Within DFT-HSE06, HfIn2 (P4/mmm) is found to have a unit cell volume of 71.05 Å³, a number of atoms in the cell of 3 and a volume per atom of 23.68 Å³.
CuZnGaSe$_{3}$ (Cm, No. 8) was studied in r²SCAN+rVV10, where its unit cell volume equals 262.2 Å³ and its number of atoms in the cell equals 12.
GaSe (F$\bar{4}$3m, No. 216) was studied in vdW-DF-C09, where its unit cell volume equals 233.8 Å³ and its number of formula units Z equals 4.
Within DFT-r2SCAN, ZrMoGe2 (R-3m) is found to have a unit cell volume (hexagonal axes, Z = 3) of 220.8 Å³.